First-principles data

formula & space group & method & result \\
\hline
GaAl$_3$P$_3$N & Pmm2, orthorhombic & PET-OMAD-S (machine-learned potential) & cell volume V 138.1 Å³; number of formula units Z 1 \\
baddeleyite-type TiO$_2$ & - & r²SCAN & cell volume (12 atoms) 116.0 Å³; volume per atom 9.668 Å³ \\
rock-salt NaBr & Fm-3m & PBEsol+D3(BJ) & unit cell volume (8 atoms) 196.4 Å³ \\
Sr$_2$LaBeO$_5$ & Pnma, orthorhombic & r2SCAN+rVV10 & volume of the conventional unit cell 476.3 Å³; number of atoms in the cell 36 \\